First-principles data

At the HSE06 level, RbAuBr2Cl [I4/mmm, #139] shows a calculated electronic band gap of 0.6 eV.
At the HSE06 level, Be3CdTe4 [Cm, #8] shows a calculated electronic band gap of 2.5 eV.
According to HSE06, MgCe2Ni2 [P4/mbm] has a calculated electronic band gap of 0.0 eV.
According to evGW@r2SCAN, ZnSn3O4 [Pmm2] has a calculated electronic band gap of 1.2 eV.